Calculated properties

- cubic potassium manganese chloride: r2SCAN+U energy above the convex hull 22 meV atom⁻¹, density ρ 2.62 g/cc [experiment: KMnCl3 (tetragonal perovskite): density 2.67 g/cm³ (flotation in toluene)]
- Cs4RuO5 (cesium ruthenium oxide) [C2, monoclinic]: r2SCAN energy above the convex hull 0.0 meV atom⁻¹, cohesion energy 3.77 eV atom⁻¹, density ρ 5.04 g/cc
- C12H24Br8Fe3N24 [P-3, trigonal]: r2SCAN+rVV10 energy above the convex hull 274 meV atom⁻¹, cohesion energy 4.17 eV atom⁻¹, density ρ 2.40 g/cc
- C16H10Br12 [P-1, triclinic]: r2SCAN+rVV10 energy above the convex hull 183 meV atom⁻¹, cohesion energy 4.28 eV atom⁻¹, density ρ 3.05 g/cc
- Ti6Ba2O11N2 [Cm, monoclinic]: r2SCAN energy above the convex hull 26 meV atom⁻¹, cohesion energy 6.56 eV atom⁻¹, density ρ 4.68 g/cc
- Cr4O3F9 [P1, triclinic]: r2SCAN+U energy above the convex hull 86 meV atom⁻¹, density ρ 3.92 g/cc
- C16H19ClFN [P-1, triclinic]: r2SCAN+rVV10 energy above the convex hull 161 meV atom⁻¹, cohesion energy 4.76 eV atom⁻¹, density ρ 1.33 g/cc
- C12H16CuN2O8 [P-1]: r2SCAN+rVV10 energy above the convex hull 165 meV atom⁻¹, cohesion energy 4.78 eV atom⁻¹, density ρ 1.90 g/cc